DFT results

Within r²SCAN, Sr$_3$MgSn$_6$ (space group R-3c) is found to have an energy above the convex hull of 85 meV per atom, a cohesive energy of 3.16 eV/atom, an electronic density of states at the Fermi level N(E$_F$) of 0.42 per eV per atom, a band-structure Sommerfeld coefficient γ$_{band}$ of 10.0 mJ/(mol K²), a D$_{calc}$ of 5.44 g/cm³ and a formation energy E$_f$ calculated with spin–orbit coupling (SOC) of -0.497 eV/atom.

CaAu$_6$In$_2$ (space group C2/m) was studied in r²SCAN, where its energy above the convex hull equals 74 meV per atom, its cohesive energy equals 3.40 eV/atom, its electronic density of states at the Fermi level N(E$_F$) equals 0.24 per eV per atom, its band-structure Sommerfeld coefficient γ$_{band}$ equals 5.04 mJ/(mol K²), its D$_{calc}$ equals 13.67 g/cm³ and its formation energy E$_f$ calculated with spin–orbit coupling (SOC) equals -0.347 eV/atom.

Within r²SCAN, CaMg15 (space group P-6m2) is found to have an energy above the convex hull of 37 meV per atom, a cohesive energy of 1.72 eV/atom, an electronic density of states at the Fermi level N(E$_F$) of 0.45 per eV per atom, a band-structure Sommerfeld coefficient γ$_{band}$ of 17.0 mJ/(mol K²) and a D$_{calc}$ of 1.77 g/cm³.

CaPd$_4$Ga$_2$Al (space group R-3m) was studied in r²SCAN, where its energy above the convex hull equals 102 meV per atom, its cohesive energy equals 4.21 eV/atom, its electronic density of states at the Fermi level N(E$_F$) equals 0.39 per eV per atom, its band-structure Sommerfeld coefficient γ$_{band}$ equals 7.36 mJ/(mol K²) and its D$_{calc}$ equals 7.76 g/cm³.

Within r²SCAN, Sc2ZrCu3 (space group Cmmm) is found to have an energy above the convex hull of 31 meV per atom, a cohesive energy of 4.44 eV/atom, an electronic density of states at the Fermi level N(E$_F$) of 0.74 per eV per atom, a band-structure Sommerfeld coefficient γ$_{band}$ of 10.44 mJ/(mol K²) and a D$_{calc}$ of 6.02 g/cm³.

Within r²SCAN, ZrTiMoPd (space group F-43m) is found to have an energy above the convex hull of 81 meV per atom, a cohesive energy of 5.36 eV/atom, an electronic density of states at the Fermi level N(E$_F$) of 0.44 per eV per atom, a band-structure Sommerfeld coefficient γ$_{band}$ of 4.12 mJ/(mol K²) and a D$_{calc}$ of 8.40 g/cm³.

HfCuZn (space group P-62m) was studied in r²SCAN, where its energy above the convex hull equals 0.0 meV per atom, its cohesive energy equals 4.17 eV/atom, its electronic density of states at the Fermi level N(E$_F$) equals 0.49 per eV per atom, its band-structure Sommerfeld coefficient γ$_{band}$ equals 3.48 mJ/(mol K²), its D$_{calc}$ equals 10.9 g/cm³ and its formation energy E$_f$ calculated with spin–orbit coupling (SOC) equals -0.257 eV/atom.

Within r²SCAN, Yb$_3$OSF$_5$ (space group Pm) is found to have an energy above the convex hull of 42 meV per atom, a cohesive energy of 5.30 eV/atom, an electronic density of states at the Fermi level N(E$_F$) of 0.23 per eV per atom, a band-structure Sommerfeld coefficient γ$_{band}$ of 5.5 mJ/(mol K²) and a D$_{calc}$ of 8.20 g/cm³.